At the PET-OMat-S (machine-learned potential) level, Ni$_2$ZnCu (space group Fm$\bar{3}$m) shows a unit cell volume of 185.4 Å³, a number of formula units Z of 4 and a volume per atom of 11.59 Å³.
According to r2SCAN+rVV10, Zn$_2$OTe (space group Pna2$_1$) has a unit cell volume (16 atoms) of 292.2 Å³.
According to r2SCAN, Ag$_3$SiH$_2$I$_3$ (space group P2$_1$/m) has a cell volume of 508.0 Å³ and a number of atoms in the cell of 18.
At the r2SCAN level, fcc scandium dihydride shows a volume of the unit cell of 108.0 Å³, a number of formula units Z of 4 and a volume per atom of 9.000 Å³.
According to PBEsol, ScZr$_3$N (space group Pm$\bar{3}$m) has a unit-cell volume (5 atoms) of 91.95 Å³.
At the PBEsol level, Bi$_2$FeAlSe$_6$ (space group R3) shows a unit cell volume (hexagonal axes, 30 atoms) of 728.5 Å³.
At the PBEsol level, Ti3Rh2Cu2Al (space group Pmm2) shows a volume of the unit cell (Z = 1) of 113.8 Å³.
According to PET-OMat-S (machine-learned potential), YMgRh$_2$Ge$_2$ (space group P$\bar{3}$m1) has a cell volume V (Z = 1) of 106.4 Å³ and a volume per atom of 17.73 Å³.
According to TPSS, SiSn (space group P63mc) has a cell volume of 111.0 Å³ and a number of formula units Z of 2.
At the r2SCAN level, LaIr$_2$P$_2$ (space group I4/mmm) shows a unit cell volume of 176.9 Å³ and a number of atoms in the cell of 10.
According to MACE-MPA-0 (machine-learned potential), BaSrO$_2$ (space group P4/mmm) has a volume of the conventional unit cell of 79.33 Å³ and a number of formula units Z of 1.
At the PBEsol level, trigonal silver dicyanamide (remark: doubtful: two programs disagree under PBEsol) shows a unit cell volume of 261.3 Å³ and a number of atoms in the cell of 18.